Calculated properties

Calculations on CrPdRb<sub>2</sub>S<sub>4</sub> [No. 70] with r²SCAN+rVV10 yield a cell volume V of 1644 Å³, a number of atoms in the cell of 64 and a volume per atom of 25.69 Å³.
Calculations on Ag<sub>2</sub>Br<sub>2</sub>Cl [No. 15] with r²SCAN+rVV10 yield a conventional cell volume (20 atoms) of 485.6 Å³ and a volume per atom of 24.28 Å³.
With r²SCAN, we obtain for Ce2Ni5C3 [P4/mbm] a unit cell volume of 267.6 Å³ and a number of formula units Z of 2.
With r²SCAN+rVV10, we obtain for Sn<sub>3</sub>PtSe<sub>4</sub>S<sub>4</sub> [No. 164] a unit cell volume (Z = 1) of 282.6 Å³.
With CHGNet 0.3.0 (machine-learned potential), we obtain for SnGeSi<sub>2</sub>O<sub>8</sub> [No. 71] a volume of the conventional unit cell of 228.0 Å³ and a number of formula units Z of 2.
With r²SCAN, we obtain for Ca2PdAu3In2 [P3m1] a conventional cell volume (8 atoms) of 174.4 Å³.
Calculations on Sc<sub>3</sub>As<sub>2</sub>S [No. 71] with MS-B86bl yield a volume of the conventional unit cell of 239.1 Å³ and a number of atoms in the cell of 12.
With HSE06, we obtain for Al<sub>2</sub>Zr<sub>6</sub>PN [No. 12] a conventional cell volume (20 atoms) of 377.1 Å³.